formula & space group & functional & result \\
\hline
triclinic AgCoF$_6$ & No. 2 & r²SCAN+U+rVV10 and HSE06 & electronic permittivity 3.40; ionic permittivity 3.61; refractive index 1.84; birefringence 0.355; reflectance below the gap 0.088; electronic polarisability 10.6 Å³ per formula unit \\
tetragonal CsK$_2$Au$_3$ & No. 123 & DFT (r2SCAN) & quadrupole coupling size (K) 1.03 MHz; highest NQR line (K) 0.513 MHz \\
cubic caesium hexachloromolybdate(IV) & No. 225 & r²SCAN+U+rVV10 & mean Bader basin volume (Cs) 35.1 Å³; mean Bader basin volume (Mo) 12.3 Å³; mean Bader basin volume (Cl) 30.2 Å³ \\
TbBi & Pm-3m & r²SCAN, with independent particles & film's extinction coefficient k at 193 nm 1.80; film's refractive index n at 193 nm 1.04 \\